Computed values

Crystal; Space group; Case; Theory; Remark; Result
orthorhombic Mg2MnO5B; Pbam; -; HSE06; -; calculated band gap 2.92 eV
half-Heusler BiRhHf; -; negative charge carriers (e⁻); HSE06 + spin-orbit coupling; -; "Seebeck coefficient at 900 K (doping 1e+18 per cm³) -387 μV/K; Seebeck coefficient at 900 K (doping 1e+19 per cm³) -358 μV/K; Seebeck coefficient at 900 K (doping 1e+20 per cm³) -213 μV/K; Seebeck coefficient at 900 K (doping 1e+21 per cm³) -145 μV/K"
monoclinic Ga2Te2Se; Cc; -; r2SCAN+rVV10 and r2SCAN; signs depend on the cell's orientation; "piezoelectric strain coefficient (d11) 2.0 pC/N; piezoelectric strain coefficient (d12) 0.7 pC/N; piezoelectric strain coefficient (d13) -0.2 pC/N; piezoelectric strain coefficient (d15) 3.3 pC/N; piezoelectric strain coefficient (d24) 4.1 pC/N; piezoelectric strain coefficient (d26) -0.4 pC/N"
orthorhombic MnNa2Si2O6; Pnnm; -; r2SCAN+U; -; "mean Bader charge (Na) 0.89 e; mean Bader charge (Mn) 1.57 e; mean Bader charge (Si) 3.32 e; mean Bader charge (O) -1.67 e"
tetragonal Sn3InPd4La2; P-4m2; -; r2SCAN; -; resistivity times mean free path along worst axis 23.3 ×10⁻¹⁶ Ω m²
tetragonal MgLa2Ge2; P4/mbm; -; r2SCAN; -; "interband ε2 (0.5 eV) 11; interband ε2 (0.75 eV) 14; interband ε2 (1 eV) 13; interband ε2 (1.25 eV) 15; interband ε2 (1.5 eV) 16; interband ε2 (2 eV) 22"
tetragonal Ga8As5N3; I4/mmm; -; HSE06; doubtful: it includes the strain energy of another functional's geometry; energy of mixing from GaN and GaAs in the Fm-3m structure 464.9 meV/atom
rhombohedral Pd12BaGe6; R-3m; -; r2SCAN; -; "permittivity at 633 nm (ε1) 0.74; permittivity at 633 nm (ε2) 19"